compound; symmetry; case; theory; electron mass in HSE06, in the lightest direction [mₑ]; electron mass in HSE06, in the heaviest direction [mₑ]; density-of-states mass of the electrons in HSE06 [mₑ]; assured density-of-states mass of the electrons in HSE06 [mₑ]; complexity factor of the electrons in HSE06; assured complexity factor of the electrons in HSE06
cubic hafnium(IV) nitride; I-43d, cubic; carriers: electrons; HSE06 hybrid DFT; 0.41; 0.41; 0.63; 0.63; 1.9; 1.9